{"formula": "monoclinic Ni3Sn4", "sg": "C2/m", "xc": "MACE-MPA-0 (machine-learned potential)", "cell volume [Å³]": 256.3, "number of formula units Z": 2}
{"formula": "zinc-blende cadmium selenide", "xc": "MACE-MPA-0 (machine-learned potential)", "cell volume [Å³]": 242.4, "number of formula units Z": 4}
{"formula": "tetragonal NiAg3", "sg": "P4/mmm", "xc": "LDA", "cell volume (Z = 1) [Å³]": 58.71, "volume per atom [Å³]": 14.68}
{"formula": "FeCoMnNi", "sg": "Pmmm", "xc": "PET-OMat-S (machine-learned potential)", "cell volume (Z = 1) [Å³]": 43.24}
{"formula": "Mg2TiSn", "sg": "P4/mmm", "xc": "rSCAN", "cell volume [Å³]": 78.77, "number of atoms in the cell": 4, "volume per atom [Å³]": 19.69}
{"formula": "Nb5V13Au9C12", "sg": "P3m1", "xc": "r²SCAN", "cell volume (78 atoms) [Å³]": 978.1}
{"formula": "monoclinic PtAl4Ge5", "sg": "C2/m", "xc": "r²SCAN", "cell volume [Å³]": 2061, "number of formula units Z": 10}
{"formula": "monoclinic ordered Hg0.5Zn0.5Se0.5Te0.5", "sg": "Cc", "xc": "HSE", "cell volume (16 atoms) [Å³]": 461.5}
{"formula": "rhombohedral silver antimony sulfide", "sg": "R-3m", "xc": "MACE-MPA-0 (machine-learned potential)", "cell volume (hexagonal axes, 12 atoms) [Å³]": 262.0, "volume per atom [Å³]": 21.83}
{"formula": "Ba5Sr4", "sg": "I4/mmm", "xc": "r²SCAN", "cell volume [Å³]": 1120, "number of atoms in the cell": 18}
{"formula": "tetragonal ZnIn2Ga", "sg": "P4/mmm", "xc": "r²SCAN", "cell volume [Å³]": 84.48, "number of atoms in the cell": 4, "volume per atom [Å³]": 21.12}
{"formula": "tetragonal RuSbO4", "sg": "I41md", "xc": "r²SCAN", "cell volume [Å³]": 270.5, "number of formula units Z": 4}
{"formula": "orthorhombic ordered RbCd0.5Zn0.5HTe", "sg": "Pna21", "xc": "r2SCAN+rVV10", "cell volume [Å³]": 893.1, "number of atoms in the cell": 32}
{"formula": "monoclinic V3TeI4Cl3", "sg": "Cm", "xc": "r2SCAN+U+rVV10", "cell volume [Å³]": 646.4, "number of formula units Z": 2, "volume per atom [Å³]": 29.38}
{"formula": "trigonal Mg6Ir2Au", "sg": "P-3m1", "xc": "r²SCAN", "cell volume [Å³]": 152.2, "number of atoms in the cell": 9}
{"formula": "monoclinic ordered Sn0.5Ge1.5SiN4", "sg": "Pm", "xc": "PET-OMAD-S (machine-learned potential)", "cell volume [Å³]": 172.5, "number of atoms in the cell": 14, "volume per atom [Å³]": 12.32}